DFT results

According to DFT (r2SCAN), tetragonal SnRuSc2C in P4/mmm, No. 123 has a formation energy of -0.58 eV per atom.
At the DFT (r2SCAN) level, MgFe6As4 in P-6m2 shows a formation energy of -0.09 eV per atom.
According to DFT (r2SCAN), maximum microcline (AlKSi3O8) has a formation energy of -3.04 eV per atom. As measured, it has a formation enthalpy of -3968.1 kJ/mol (microcline, 298 K).
According to rSCAN, tetragonal Cu3Al in P4/mmm, No. 123 has a formation energy of -0.18 eV per atom. Experimentally, Cu3Al (phase not stated) has a formation enthalpy of -16.8 kcal/mol (298 K).
According to DFT (r2SCAN), Be3GePN5 in P21 has a formation energy of -1.00 eV per atom.
At the PET-OMat-S (machine-learned potential) level, monoclinic Ag2PtTi in P21/m, No. 11 shows a formation energy of -0.33 eV per atom.
According to SOGGA, tetragonal Al4Cu3Ni in P4/mmm, No. 123 has a formation energy of -0.32 eV per atom.
According to DFT (LDA), Sr2ZrPd3Sb4 in P-4m2 has a formation energy of -0.81 eV per atom.